DFT results

Formula, Space group, Theory, Remark, Result
InAl2N3, "Cmc2_1, No. 36", HSEsol, -, total magnetic moment 0.00 μB/formula unit
GaVO4 (gallium orthovanadate), "I4_1md, No. 109", r2SCAN, -, net moment per formula unit 0.00 μB
BaSb2S4, P21, r2SCAN+rVV10, -, magnetic moment 0.00 μB per formula unit
In2AlAsTe3, "Pm, No. 6", PBE, -, magnetic moment per formula unit 0.00 μB
FePtPd3Mn3, "Pmm2, No. 25", GAM, not the ground state, total magnetic moment 16.53 μB/formula unit
Li3MgPt2, "Fmmm, No. 69", r2SCAN+rVV10, -, net moment per formula unit 0.00 μB
RbTa(PO4)2, "P-3, No. 147", r2SCAN, -, total magnetic moment per formula unit 0.00 μB
NbOF, R-3, r2SCAN, -, total magnetic moment 0.3 μB per formula unit
PrAg4Zn, "P6_3mc, No. 186", r2SCAN, 4f moments left out, magnetic moment 0.00 μB per formula unit
TlAg3Te2, Pmn21, PBE, -, magnetic moment per formula unit 0.00 μB
Sb2MnFeO6, R3, PBEsol, not the ground state; doubtful, magnetic moment 7.00 μB per formula unit
Ti3NbGaGe7, Pmm2, r2SCAN, -, total magnetic moment per formula unit 0.00 μB